Compound  Space group  Case  Functional  Remark  Result  expt.
In2Ga5P3Sb4  Cm  tellurium on the phosphorus site (next to 4 In), substitution level 1/9  DFT-HSE06  -  theoretical gap between filled and empty levels 0.000 eV  -
intermetallic ScV2Ga4(110) surface  I4/mmm  top layer Ga, then 2 V  DFT-r2SCAN  -  work function 4.82 eV  -
lanthanum magnesium hafnium oxide La2MgHfO6  R-3  -  DFT-r2SCAN  -  energy above hull 18 meV/atom; cohesive energy 6.91 eV/atom; density 7.33 g/cm³; formation energy with spin-orbit coupling -3.616 eV/atom  -
ordered ScMgIn0.5Ga0.5  P-6m2  -  DFT-r2SCAN  -  field gradient Vzz (Sc) -3.51 ×10²¹ V/m²; field gradient's asymmetry (Sc) 0.00; quadrupole coupling size (Sc) 18.7 MHz; highest NQR line (Sc) 4.01 MHz; field gradient Vzz (In) 6.75 ×10²¹ V/m²; field gradient's asymmetry (In) 0.00  -
intermetallic Ti2Mo2Ru(110) surface  I4/mmm  8.7 Å slab  HSE12s  doubtful: it includes the strain energy of another functional's geometry  surface energy 2.89 J/m²  -
CaF2-type NiSi2(111) contact on rhombohedral AlF3(10-11)  -  -  r²SCAN+rVV10 with HSE06 band edges  this method failed a lab check: a barrier's change between two metals on one substrate  electron barrier 3.75 eV; hole barrier 7.00 eV  -
intermetallic Zr6RhPt  R-3  -  DFT-r2SCAN  -  volume 20.1 Å³ per atom  -
Pt2InGa  Pmmn  -  DFT-r2SCAN  -  mean Bader basin volume (Pt) 22.0 Å³; mean Bader basin volume (In) 17.3 Å³; mean Bader basin volume (Ga) 12.3 Å³  -
Ti2InN MAX phase  -  -  DFT-r2SCAN  -  lattice constant a 3.073 Å; lattice constant c 14.04 Å  a = 3.07, c = 13.97 Å (hexagonal)
intermetallic Sc4MnZn3  P4/mmm  -  DFT-r2SCAN  -  log moment slope with log volume 0.51; hydrostatic bulk modulus 75.2 GPa  -
Ga3AlN3As  P3m1  -  DFT-r2SCAN  -  lattice constant a 3.351 Å; lattice constant c 11.24 Å; density 5.362 g/cm³; mean distance to the nearest neighbour 1.987 Å  -
SrIr2Al3  Cmcm  -  DFT-r2SCAN  -  states at the Fermi level per eV per atom of its element (Sr 4d) 0.43; states at the Fermi level per eV per atom of its element (Ir 5d) 0.37; states at the Fermi level per eV per atom of its element (Al 3p) 0.26  -
RbCrSe2O8  P-3  120° spin spiral  PBEsol+U  -  net moment 0.00 μB per atom  -
intermetallic Ca5Ag2Ga(001) surface  I4/mcm  top layer Ga, then 2 Ca  DFT-r2SCAN  -  work function 3.74 eV  -
intermetallic NiFe3  Pmmm  -  r²SCAN+rVV10  -  density of states within about 0.2 eV of the Fermi level 0.645 states/eV per atom; mean Fermi velocity 4.066 10⁵ m/s; spin polarisation near the Fermi level -59.32 %; largest spin moment on one atom 2.972 μB  -
ruthenium tungsten oxide RuW3O8  Immm  -  DFT-PBEsol  -  energy of formation -1.81 eV per atom  -
rubidium cerium scandium selenide Rb3CeSc2Se6  C2/m  -  r²SCAN+rVV10  -  mean Bader charge (Rb) 0.78 e; mean Bader charge (Ce) 1.80 e; mean Bader charge (Sc) 1.83 e; mean Bader charge (Se) -1.30 e  -
B1 lithium chloride  -  -  DFT-r2SCAN  -  nearest neighbours (Li–Cl) 2.56 Å  -
Yb5CuSn3  P63/mcm  -  DFT-r2SCAN  -  nearest neighbours (Yb–Cu) 2.87 Å; nearest neighbours (Yb–Sn) 3.16 Å  -
thulium hafnium fluoride TmHfF7  P21  -  DFT-r2SCAN  -  electrons per atom (filled shells, Tm 5d) 0.9; band centre from the valence band top (filled shells, Tm 5d) -2.58 eV; electrons per atom (filled shells, Hf 5d) 1.4; band centre from the valence band top (filled shells, Hf 5d) -2.89 eV; electrons per atom (filled shells, F 2p) 5.6; band centre from the valence band top (filled shells, F 2p) -1.77 eV  -
L12 ZrIr3  -  -  DFT-r2SCAN  -  shear modulus 166 GPa; Young's modulus 417 GPa; Poisson ratio 0.26; density 17.9 g/cm³; hydrostatic bulk modulus 290 GPa; universal anisotropy index 0.52  -
sodium silver chloride Na2Ag3Cl8  C2/m  -  r²SCAN+rVV10  -  states at the Fermi level per eV per atom of its element (Ag 4d) 0.69; states at the Fermi level per eV per atom of its element (Cl 3p) 0.49  -
intermetallic Au2AgGa  P63/mmc  -  DFT-r2SCAN  -  density 13.76 g/cm³; energy above competing phases 89 meV/atom; cohesive energy 3.20 eV/atom; states at Fermi level 0.19 per eV per atom  -
Y8SbP3Te4  R-3m  -  r²SCAN+rVV10  metallic, and in good metals electrons carry most of the heat  bulk over shear modulus 1.57; longitudinal sound speed 4.96 km/s; transverse sound speed 2.91 km/s; mean sound speed 3.23 km/s; Debye temperature 322 K; minimum lattice thermal conductivity 0.67 W/(m K)  -